Computed values

1. Y2Rh6P (Fm-3m, cubic): r2SCAN (remark: metallic, and in good metals electrons carry most of the heat) bulk over shear modulus 3.16, longitudinal sound speed 5.26 km/s, transverse sound speed 2.48 km/s, mean sound speed 2.79 km/s, Debye temperature 328 K, minimum lattice thermal conductivity 0.89 W/(m K)
2. Mn2Ni9In (P4/mmm): r2SCAN (remark: metallic, and in good metals electrons carry most of the heat) bulk over shear modulus 2.08, longitudinal sound speed 5.77 km/s, transverse sound speed 3.12 km/s, mean sound speed 3.48 km/s, Debye temperature 457 K, minimum lattice thermal conductivity 1.3 W/(m K)
3. TiTaMn2 (Fm-3m, cubic): r2SCAN (remark: metallic, and in good metals electrons carry most of the heat) bulk over shear modulus 2.39, longitudinal sound speed 5.54 km/s, transverse sound speed 2.87 km/s, mean sound speed 3.21 km/s, Debye temperature 401 K, minimum lattice thermal conductivity 1.1 W/(m K)
4. BaLa2Sc2O7 (P42/mnm, tetragonal): r2SCAN bulk over shear modulus 1.97, longitudinal sound speed 6.37 km/s, transverse sound speed 3.51 km/s, mean sound speed 3.91 km/s, Debye temperature 476 K, minimum lattice thermal conductivity 1.2 W/(m K)
5. Cu2NiSi (I-4m2, tetragonal): r2SCAN (remark: metallic, and in good metals electrons carry most of the heat) bulk over shear modulus 3.64, longitudinal sound speed 5.73 km/s, transverse sound speed 2.57 km/s, mean sound speed 2.90 km/s, Debye temperature 387 K, minimum lattice thermal conductivity 1.2 W/(m K)
6. Si3PH9 (P21/c, monoclinic): r2SCAN+rVV10 bulk over shear modulus 1.56, longitudinal sound speed 3.27 km/s, transverse sound speed 1.92 km/s, mean sound speed 2.13 km/s, Debye temperature 266 K, minimum lattice thermal conductivity 0.70 W/(m K)
7. SnNbO4 (Cm, monoclinic): r2SCAN bulk over shear modulus 2.59, longitudinal sound speed 6.43 km/s, transverse sound speed 3.25 km/s, mean sound speed 3.64 km/s, Debye temperature 458 K, minimum lattice thermal conductivity 1.3 W/(m K)
8. CaLa3Pd4 (Im-3m, cubic): r2SCAN (remark: metallic, and in good metals electrons carry most of the heat) bulk over shear modulus 3.52, longitudinal sound speed 3.59 km/s, transverse sound speed 1.63 km/s, mean sound speed 1.84 km/s, Debye temperature 190 K, minimum lattice thermal conductivity 0.46 W/(m K)
9. LaTiVO6 (P3, trigonal): r2SCAN bulk over shear modulus 2.64, longitudinal sound speed 6.43 km/s, transverse sound speed 3.23 km/s, mean sound speed 3.62 km/s, Debye temperature 460 K, minimum lattice thermal conductivity 1.3 W/(m K)
10. CaGe2O5 (Pbam, orthorhombic): r2SCAN bulk over shear modulus 1.81, longitudinal sound speed 7.56 km/s, transverse sound speed 4.26 km/s, mean sound speed 4.74 km/s, Debye temperature 638 K, minimum lattice thermal conductivity 1.8 W/(m K)
11. ScAuGa5 (P4/mmm, tetragonal): r2SCAN (remark: metallic, and in good metals electrons carry most of the heat) bulk over shear modulus 4.49, longitudinal sound speed 3.76 km/s, transverse sound speed 1.56 km/s, mean sound speed 1.76 km/s, Debye temperature 200 K, minimum lattice thermal conductivity 0.56 W/(m K)
12. CaLa2In3 (P-3m1, trigonal): r2SCAN (remark: metallic, and in good metals electrons carry most of the heat) bulk over shear modulus 2.02, longitudinal sound speed 3.58 km/s, transverse sound speed 1.96 km/s, mean sound speed 2.18 km/s, Debye temperature 209 K, minimum lattice thermal conductivity 0.43 W/(m K)
13. CuTi3V2(PO4)6 (P1, triclinic): r2SCAN+U bulk over shear modulus 2.51, longitudinal sound speed 7.85 km/s, transverse sound speed 4.01 km/s, mean sound speed 4.49 km/s, Debye temperature 582 K, minimum lattice thermal conductivity 1.7 W/(m K)
14. potassium hexabromoselenate (K2SeBr6) (Fm-3m, cubic): r2SCAN+rVV10 bulk over shear modulus 1.98, longitudinal sound speed 2.88 km/s, transverse sound speed 1.58 km/s, mean sound speed 1.76 km/s, Debye temperature 167 K, minimum lattice thermal conductivity 0.34 W/(m K)
15. Hf2Fe3Ir (R-3m, rhombohedral): r2SCAN (remark: metallic, and in good metals electrons carry most of the heat) bulk over shear modulus 1.89, longitudinal sound speed 4.84 km/s, transverse sound speed 2.70 km/s, mean sound speed 3.01 km/s, Debye temperature 361 K, minimum lattice thermal conductivity 0.93 W/(m K)
16. SmPdAs (P63mc, hexagonal): r2SCAN (remark: metallic, and in good metals electrons carry most of the heat) bulk over shear modulus 2.46, longitudinal sound speed 4.30 km/s, transverse sound speed 2.21 km/s, mean sound speed 2.47 km/s, Debye temperature 268 K, minimum lattice thermal conductivity 0.64 W/(m K)
17. HfCuB (Cmcm, orthorhombic): r2SCAN (remark: metallic, and in good metals electrons carry most of the heat) bulk over shear modulus 1.59, longitudinal sound speed 5.51 km/s, transverse sound speed 3.23 km/s, mean sound speed 3.58 km/s, Debye temperature 460 K, minimum lattice thermal conductivity 1.2 W/(m K)
18. LaPtGeSi2 (I4mm, tetragonal): r2SCAN (remark: metallic, and in good metals electrons carry most of the heat) bulk over shear modulus 2.03, longitudinal sound speed 4.87 km/s, transverse sound speed 2.66 km/s, mean sound speed 2.96 km/s, Debye temperature 330 K, minimum lattice thermal conductivity 0.79 W/(m K)
19. C2H4N8O6 (P-1, triclinic): r2SCAN+rVV10 bulk over shear modulus 2.58, longitudinal sound speed 3.61 km/s, transverse sound speed 1.83 km/s, mean sound speed 2.05 km/s, Debye temperature 280 K, minimum lattice thermal conductivity 0.86 W/(m K)
20. Mg4Pd2Au3 (C2/m): r2SCAN (remark: metallic, and in good metals electrons carry most of the heat) bulk over shear modulus 2.72, longitudinal sound speed 3.97 km/s, transverse sound speed 1.97 km/s, mean sound speed 2.22 km/s, Debye temperature 258 K, minimum lattice thermal conductivity 0.68 W/(m K)
21. MgPdPt2 (P4/mmm, tetragonal): r2SCAN (remark: metallic, and in good metals electrons carry most of the heat) bulk over shear modulus 2.85, longitudinal sound speed 4.34 km/s, transverse sound speed 2.12 km/s, mean sound speed 2.38 km/s, Debye temperature 287 K, minimum lattice thermal conductivity 0.78 W/(m K)
22. CaLaSbTe (R3m, rhombohedral): r2SCAN+rVV10 bulk over shear modulus 1.64, longitudinal sound speed 3.98 km/s, transverse sound speed 2.31 km/s, mean sound speed 2.56 km/s, Debye temperature 236 K, minimum lattice thermal conductivity 0.46 W/(m K)
23. BaZnSiS4 (Fdd2, orthorhombic): r2SCAN+rVV10 bulk over shear modulus 2.10, longitudinal sound speed 4.46 km/s, transverse sound speed 2.41 km/s, mean sound speed 2.69 km/s, Debye temperature 275 K, minimum lattice thermal conductivity 0.61 W/(m K)
24. PrPtF7 (P21/c, monoclinic): r2SCAN bulk over shear modulus 1.76, longitudinal sound speed 3.76 km/s, transverse sound speed 2.14 km/s, mean sound speed 2.38 km/s, Debye temperature 284 K, minimum lattice thermal conductivity 0.72 W/(m K)
25. PtAu2Zn4 (Cmmm): r2SCAN (remark: metallic, and in good metals electrons carry most of the heat) bulk over shear modulus 3.60, longitudinal sound speed 3.77 km/s, transverse sound speed 1.70 km/s, mean sound speed 1.91 km/s, Debye temperature 225 K, minimum lattice thermal conductivity 0.62 W/(m K)
26. CaLa2Bi2 (P4/mbm, tetragonal): r2SCAN+rVV10 (remark: metallic, and in good metals electrons carry most of the heat) bulk over shear modulus 1.54, longitudinal sound speed 3.60 km/s, transverse sound speed 2.12 km/s, mean sound speed 2.35 km/s, Debye temperature 217 K, minimum lattice thermal conductivity 0.42 W/(m K)
27. HfMoAs4 (Cm): r2SCAN (remark: metallic, and in good metals electrons carry most of the heat) bulk over shear modulus 1.41, longitudinal sound speed 5.36 km/s, transverse sound speed 3.23 km/s, mean sound speed 3.58 km/s, Debye temperature 404 K, minimum lattice thermal conductivity 0.95 W/(m K)
28. Ba5SrMg6 (Immm, orthorhombic): r2SCAN (remark: metallic, and in good metals electrons carry most of the heat) bulk over shear modulus 1.54, longitudinal sound speed 3.22 km/s, transverse sound speed 1.90 km/s, mean sound speed 2.10 km/s, Debye temperature 182 K, minimum lattice thermal conductivity 0.33 W/(m K)
29. La3Cu4Zn4 (Immm): r2SCAN (remark: metallic, and in good metals electrons carry most of the heat) bulk over shear modulus 5.83, longitudinal sound speed 3.55 km/s, transverse sound speed 1.33 km/s, mean sound speed 1.51 km/s, Debye temperature 165 K, minimum lattice thermal conductivity 0.47 W/(m K)
30. La8NiRh5 (I-4): r2SCAN (remark: metallic, and in good metals electrons carry most of the heat) bulk over shear modulus 3.67, longitudinal sound speed 3.23 km/s, transverse sound speed 1.44 km/s, mean sound speed 1.63 km/s, Debye temperature 164 K, minimum lattice thermal conductivity 0.39 W/(m K)
31. HfTiFe2Ir2Al2 (P-4m2, tetragonal): r2SCAN bulk over shear modulus 1.63, longitudinal sound speed 5.89 km/s, transverse sound speed 3.42 km/s, mean sound speed 3.79 km/s, Debye temperature 470 K, minimum lattice thermal conductivity 1.2 W/(m K)
32. Sc8CAs3Te4 (R-3m, rhombohedral): r2SCAN (remark: metallic, and in good metals electrons carry most of the heat) bulk over shear modulus 1.50, longitudinal sound speed 5.49 km/s, transverse sound speed 3.26 km/s, mean sound speed 3.61 km/s, Debye temperature 384 K, minimum lattice thermal conductivity 0.86 W/(m K)